Computed values

With HLE16, we obtain for ordered In₀.₅Ga₀.₅As₀.₅Sb₀.₅ [P222₁, #17] (remark: doubtful) a n(193 nm) of 1.022.

With GGA-PBEsol, we obtain for Pb1 Sn1 Ti4 [P6̄m2, #187] (remark: doubtful: two programs disagree under PBEsol) a n(193 nm) of 1.488.

Calculations on AuBiO2 [P63/mmc] with HSE (remark: doubtful: differences from other cells or methods may come from unequal k-meshes, smearings or other settings) yield a n(193 nm) of 2.375 and a 193 nm extinction coefficient of 1.582.